{"formula": "AgCuCdSiTe4", "sg": "I-4", "case": "conduction electrons", "xc": "r²SCAN+SOC", "remark": "The undoped crystal's own electrons and holes change the coefficient by 10 μV/K or more up to 10¹⁸ per cm³ at 900 K, and the second set's often at heavier doping and lower temperature too. Those values hang on the gap, and on giving electrons and holes the same relaxation time. r2SCAN usually makes a gap too narrow. HSE06 gives these bands a gap of 0.96 eV", "peak τ-scaled power factor σS²/τ at room temperature under the constraint abs(S) ≥ 100 μV K⁻¹ [×10¹⁰ W/(m K² s)]": 4.3}
{"formula": "rhombohedral PrZnPO", "case": "holes", "xc": "HSE06", "maximum power factor per unit relaxation time (PF/τ) at room temperature [×10¹⁰ W/(m K² s)]": 11, "maximum power factor per unit relaxation time (PF/τ) at 600 K [×10¹⁰ W/(m K² s)]": 21, "maximum power factor per unit relaxation time (PF/τ) at 900 K [×10¹⁰ W/(m K² s)]": 31}
{"formula": "NbIrSn", "sg": "F-43m", "case": "conduction electrons", "xc": "r²SCAN+SOC", "remark": "The undoped crystal's own electrons and holes change the coefficient by 10 μV/K or more up to 10¹⁸ per cm³ at 900 K, and the second set's often at heavier doping and lower temperature too. Those values hang on the gap, and on giving electrons and holes the same relaxation time. HSE06 gives these bands a gap of 1.24 eV", "peak τ-scaled power factor σS²/τ at 900 K under the constraint abs(S) ≥ 100 μV K⁻¹ [×10¹⁰ W/(m K² s)]": 41}
{"formula": "AgZnGaSe3", "sg": "Cm", "case": "conduction electrons", "xc": "HSE06+SOC", "maximum power factor per unit relaxation time (PF/τ) at room temperature [×10¹⁰ W/(m K² s)]": 1.4, "maximum power factor per unit relaxation time (PF/τ) at 600 K [×10¹⁰ W/(m K² s)]": 3.8, "maximum power factor per unit relaxation time (PF/τ) at 900 K [×10¹⁰ W/(m K² s)]": 6.9}
{"formula": "Ba3Sc2F12", "sg": "P4/mbm", "case": "holes", "xc": "r²SCAN+SOC", "remark": "The holes are so heavy that they may hop rather than move in bands, which the calculation assumes", "maximum power factor per unit relaxation time (PF/τ) at room temperature [×10¹⁰ W/(m K² s)]": 5.7, "maximum power factor per unit relaxation time (PF/τ) at 600 K [×10¹⁰ W/(m K² s)]": 8.0, "maximum power factor per unit relaxation time (PF/τ) at 900 K [×10¹⁰ W/(m K² s)]": 8.8}
{"formula": "PrAlH6", "sg": "R-3m", "case": "conduction electrons", "xc": "HSE06", "peak τ-scaled power factor σS²/τ at room temperature under the constraint abs(S) ≥ 100 μV K⁻¹ [×10¹⁰ W/(m K² s)]": 13}
{"formula": "cuprous oxide", "sg": "Cmcm", "case": "holes", "xc": "HSE06+SOC", "maximum power factor per unit relaxation time (PF/τ) at room temperature [×10¹⁰ W/(m K² s)]": 33, "maximum power factor per unit relaxation time (PF/τ) at 600 K [×10¹⁰ W/(m K² s)]": 68, "maximum power factor per unit relaxation time (PF/τ) at 900 K [×10¹⁰ W/(m K² s)]": 89}
{"formula": "BaVO3Cl", "sg": "Pnma", "case": "holes", "xc": "HSE06+SOC", "maximum power factor per unit relaxation time (PF/τ) at room temperature [×10¹⁰ W/(m K² s)]": 11, "maximum power factor per unit relaxation time (PF/τ) at 600 K [×10¹⁰ W/(m K² s)]": 11, "maximum power factor per unit relaxation time (PF/τ) at 900 K [×10¹⁰ W/(m K² s)]": 10}
{"formula": "Ag2ZnO4", "sg": "I4_1/a", "case": "holes", "xc": "r²SCAN+SOC", "remark": "The undoped crystal's own electrons and holes change the coefficient by 10 μV/K or more up to 10¹⁹ per cm³ at 900 K, and the second set's often at heavier doping and lower temperature too. Those values, of which some even have their sign reversed, hang on the gap, and on giving electrons and holes the same relaxation time. r2SCAN usually makes a gap too narrow. HSE06 gives these bands a gap of 2.18 eV", "maximum power factor per unit relaxation time (PF/τ) at room temperature [×10¹⁰ W/(m K² s)]": 22, "maximum power factor per unit relaxation time (PF/τ) at 600 K [×10¹⁰ W/(m K² s)]": 27, "maximum power factor per unit relaxation time (PF/τ) at 900 K [×10¹⁰ W/(m K² s)]": 27}
{"formula": "rock-salt terbium bismuthide", "case": "holes", "xc": "r²SCAN+SOC", "remark": "The undoped crystal's own electrons and holes change the coefficient by 10 μV/K or more up to 10²¹ per cm³ at 300 K, up to 10²¹ at 600 K and up to 10²¹ at 900 K, and the second set's often at heavier doping and lower temperature too. Those values, of which some even have their sign reversed, hang on the overlap, and on giving electrons and holes the same relaxation time. r2SCAN can close a real gap. In the DFT code and without spin-orbit coupling, HSE06 gives these bands no gap", "maximum power factor per unit relaxation time (PF/τ) at 600 K [×10¹⁰ W/(m K² s)]": 0.0099, "maximum power factor per unit relaxation time (PF/τ) at 900 K [×10¹⁰ W/(m K² s)]": 0.16}
{"formula": "Sr3Ga2P4", "sg": "C2/c", "case": "holes", "xc": "HSE06+SOC", "maximum power factor per unit relaxation time (PF/τ) at room temperature [×10¹⁰ W/(m K² s)]": 3.1, "maximum power factor per unit relaxation time (PF/τ) at 600 K [×10¹⁰ W/(m K² s)]": 8.3, "maximum power factor per unit relaxation time (PF/τ) at 900 K [×10¹⁰ W/(m K² s)]": 15}
{"formula": "orthorhombic yttrium indium oxide", "case": "conduction electrons", "xc": "HSE06+SOC", "maximum power factor per unit relaxation time (PF/τ) at 600 K [×10¹⁰ W/(m K² s)]": 7.1, "maximum power factor per unit relaxation time (PF/τ) at 900 K [×10¹⁰ W/(m K² s)]": 13}
{"formula": "MgZnTe2", "sg": "Pmn21", "case": "electrons", "xc": "r²SCAN+SOC", "maximum power factor per unit relaxation time (PF/τ) at room temperature [×10¹⁰ W/(m K² s)]": 10, "maximum power factor per unit relaxation time (PF/τ) at 600 K [×10¹⁰ W/(m K² s)]": 34, "maximum power factor per unit relaxation time (PF/τ) at 900 K [×10¹⁰ W/(m K² s)]": 64}
{"formula": "Na2Cu4S3", "sg": "C2/m", "case": "conduction electrons", "xc": "HSE06+SOC", "maximum power factor per unit relaxation time (PF/τ) at room temperature [×10¹⁰ W/(m K² s)]": 2.7, "maximum power factor per unit relaxation time (PF/τ) at 600 K [×10¹⁰ W/(m K² s)]": 8.4, "maximum power factor per unit relaxation time (PF/τ) at 900 K [×10¹⁰ W/(m K² s)]": 15}
{"formula": "ZnBeSe2", "sg": "Cm", "case": "electrons", "xc": "HSE06+SOC", "maximum power factor per unit relaxation time (PF/τ) at room temperature [×10¹⁰ W/(m K² s)]": 11, "maximum power factor per unit relaxation time (PF/τ) at 600 K [×10¹⁰ W/(m K² s)]": 32, "maximum power factor per unit relaxation time (PF/τ) at 900 K [×10¹⁰ W/(m K² s)]": 56}
{"formula": "Hg3BeTe4", "sg": "P-43m", "case": "conduction electrons", "xc": "r²SCAN+SOC", "remark": "The undoped crystal's own electrons and holes change the coefficient by 10 μV/K or more up to 10¹⁸ per cm³ at 600 K and up to 10¹⁸ at 900 K, and the second set's often at heavier doping and lower temperature too. Those values hang on the gap, and on giving electrons and holes the same relaxation time. r2SCAN usually makes a gap too narrow. HSE06 gives these bands a gap of 0.63 eV", "peak τ-scaled power factor σS²/τ at room temperature under the constraint abs(S) ≥ 100 μV K⁻¹ [×10¹⁰ W/(m K² s)]": 0.71, "peak τ-scaled power factor σS²/τ at 600 K under the constraint abs(S) ≥ 100 μV K⁻¹ [×10¹⁰ W/(m K² s)]": 2.1}
{"formula": "Mg(NO3)2·2H2O", "sg": "P2_1/c", "case": "holes", "xc": "r²SCAN+SOC", "remark": "The holes are so heavy that they may hop rather than move in bands, which the calculation assumes", "maximum power factor per unit relaxation time (PF/τ) at room temperature [×10¹⁰ W/(m K² s)]": 12, "maximum power factor per unit relaxation time (PF/τ) at 600 K [×10¹⁰ W/(m K² s)]": 12, "maximum power factor per unit relaxation time (PF/τ) at 900 K [×10¹⁰ W/(m K² s)]": 11}
{"formula": "Sc3O3(PO4)", "sg": "R3m", "case": "conduction electrons", "xc": "r²SCAN+SOC", "maximum power factor per unit relaxation time (PF/τ) at room temperature [×10¹⁰ W/(m K² s)]": 18, "maximum power factor per unit relaxation time (PF/τ) at 600 K [×10¹⁰ W/(m K² s)]": 27, "maximum power factor per unit relaxation time (PF/τ) at 900 K [×10¹⁰ W/(m K² s)]": 28}
{"formula": "BaBi2Se4", "sg": "Cmcm", "case": "conduction electrons", "xc": "r²SCAN+SOC", "remark": "The undoped crystal's own electrons and holes change the coefficient by 10 μV/K or more up to 10¹⁸ per cm³ at 600 K and up to 10¹⁹ at 900 K, and the second set's often at heavier doping and lower temperature too. Those values hang on the gap, and on giving electrons and holes the same relaxation time. r2SCAN usually makes a gap too narrow. HSE06 gives these bands a gap of 0.38 eV", "peak τ-scaled power factor σS²/τ at room temperature under the constraint abs(S) ≥ 100 μV K⁻¹ [×10¹⁰ W/(m K² s)]": 1.5, "peak τ-scaled power factor σS²/τ at 600 K under the constraint abs(S) ≥ 100 μV K⁻¹ [×10¹⁰ W/(m K² s)]": 4.9, "peak τ-scaled power factor σS²/τ at 900 K under the constraint abs(S) ≥ 100 μV K⁻¹ [×10¹⁰ W/(m K² s)]": 12}
{"formula": "SrBiF7", "sg": "P2_1/m", "case": "holes", "xc": "HSE06+SOC", "remark": "The holes are so heavy that they may hop rather than move in bands, which the calculation assumes", "maximum power factor per unit relaxation time (PF/τ) at room temperature [×10¹⁰ W/(m K² s)]": 8.8, "maximum power factor per unit relaxation time (PF/τ) at 600 K [×10¹⁰ W/(m K² s)]": 14, "maximum power factor per unit relaxation time (PF/τ) at 900 K [×10¹⁰ W/(m K² s)]": 13}
{"formula": "MgSc2HfN4", "sg": "P2/m", "case": "conduction electrons", "xc": "HSE06+SOC", "peak τ-scaled power factor σS²/τ at 900 K under the constraint abs(S) ≥ 100 μV K⁻¹ [×10¹⁰ W/(m K² s)]": 26}
{"formula": "rhombohedral LaAlO3", "sg": "R-3c", "case": "holes", "xc": "r²SCAN+SOC", "maximum power factor per unit relaxation time (PF/τ) at room temperature [×10¹⁰ W/(m K² s)]": 38, "maximum power factor per unit relaxation time (PF/τ) at 600 K [×10¹⁰ W/(m K² s)]": 69, "maximum power factor per unit relaxation time (PF/τ) at 900 K [×10¹⁰ W/(m K² s)]": 85}
{"formula": "indium monosulfide", "sg": "R3m", "case": "conduction electrons", "xc": "r²SCAN+SOC", "peak τ-scaled power factor σS²/τ at 600 K under the constraint abs(S) ≥ 100 μV K⁻¹ [×10¹⁰ W/(m K² s)]": 4.7}
{"formula": "Pb6Se5", "sg": "C2/m", "case": "holes", "xc": "r²SCAN+SOC", "remark": "The undoped crystal's own electrons and holes change the coefficient by 10 μV/K or more up to 10²⁰ per cm³ at 300 K, up to 10²¹ at 600 K and up to 10²¹ at 900 K, and the second set's often at heavier doping and lower temperature too. Those values, of which some even have their sign reversed, hang on the overlap, and on giving electrons and holes the same relaxation time. r2SCAN can close a real gap. HSE06 gives these bands no gap", "maximum power factor per unit relaxation time (PF/τ) at room temperature [×10¹⁰ W/(m K² s)]": 5.3, "maximum power factor per unit relaxation time (PF/τ) at 600 K [×10¹⁰ W/(m K² s)]": 9.9, "maximum power factor per unit relaxation time (PF/τ) at 900 K [×10¹⁰ W/(m K² s)]": 7.0}
{"formula": "BiTiNbO6", "sg": "P1", "case": "holes", "xc": "HSE06+SOC", "maximum power factor per unit relaxation time (PF/τ) at room temperature [×10¹⁰ W/(m K² s)]": 19, "maximum power factor per unit relaxation time (PF/τ) at 600 K [×10¹⁰ W/(m K² s)]": 29, "maximum power factor per unit relaxation time (PF/τ) at 900 K [×10¹⁰ W/(m K² s)]": 33}
{"formula": "defect chalcopyrite HgAl2Se4", "case": "holes", "xc": "r²SCAN+SOC", "maximum power factor per unit relaxation time (PF/τ) at room temperature [×10¹⁰ W/(m K² s)]": 22, "maximum power factor per unit relaxation time (PF/τ) at 600 K [×10¹⁰ W/(m K² s)]": 39, "maximum power factor per unit relaxation time (PF/τ) at 900 K [×10¹⁰ W/(m K² s)]": 44}
{"formula": "IrGeP", "sg": "Pmn2_1", "case": "conduction electrons", "xc": "HSE06+SOC", "maximum power factor per unit relaxation time (PF/τ) at room temperature [×10¹⁰ W/(m K² s)]": 8.7, "maximum power factor per unit relaxation time (PF/τ) at 600 K [×10¹⁰ W/(m K² s)]": 24, "maximum power factor per unit relaxation time (PF/τ) at 900 K [×10¹⁰ W/(m K² s)]": 42}
{"formula": "NaSb", "sg": "P2_1/c", "case": "conduction electrons", "xc": "HSE06+SOC", "peak τ-scaled power factor σS²/τ at room temperature under the constraint abs(S) ≥ 100 μV K⁻¹ [×10¹⁰ W/(m K² s)]": 4.8}
{"formula": "Hf2Pt2GaSb", "sg": "I-42d", "case": "holes", "xc": "HSE06+SOC", "maximum power factor per unit relaxation time (PF/τ) at room temperature [×10¹⁰ W/(m K² s)]": 7.9, "maximum power factor per unit relaxation time (PF/τ) at 600 K [×10¹⁰ W/(m K² s)]": 21, "maximum power factor per unit relaxation time (PF/τ) at 900 K [×10¹⁰ W/(m K² s)]": 32}
{"formula": "cubic double perovskite barium bismuthate", "case": "conduction electrons", "xc": "HSE06+SOC", "maximum power factor per unit relaxation time (PF/τ) at room temperature [×10¹⁰ W/(m K² s)]": 8.1, "maximum power factor per unit relaxation time (PF/τ) at 600 K [×10¹⁰ W/(m K² s)]": 22, "maximum power factor per unit relaxation time (PF/τ) at 900 K [×10¹⁰ W/(m K² s)]": 37}
{"formula": "Ag9BS6", "sg": "P1", "case": "holes", "xc": "HSE06+SOC", "maximum power factor per unit relaxation time (PF/τ) at room temperature [×10¹⁰ W/(m K² s)]": 11, "maximum power factor per unit relaxation time (PF/τ) at 600 K [×10¹⁰ W/(m K² s)]": 24, "maximum power factor per unit relaxation time (PF/τ) at 900 K [×10¹⁰ W/(m K² s)]": 30}
{"formula": "ordered AlSb0.25As0.75", "sg": "P-43m", "case": "holes", "xc": "r²SCAN+SOC", "remark": "The undoped crystal's own electrons and holes change the coefficient by 10 μV/K or more up to 10¹⁸ per cm³ at 900 K, and the second set's often at heavier doping and lower temperature too. Those values hang on the gap, and on giving electrons and holes the same relaxation time. r2SCAN usually makes a gap too narrow. HSE06 gives these bands a gap of 1.21 eV", "maximum power factor per unit relaxation time (PF/τ) at room temperature [×10¹⁰ W/(m K² s)]": 7.8, "maximum power factor per unit relaxation time (PF/τ) at 600 K [×10¹⁰ W/(m K² s)]": 30, "maximum power factor per unit relaxation time (PF/τ) at 900 K [×10¹⁰ W/(m K² s)]": 62}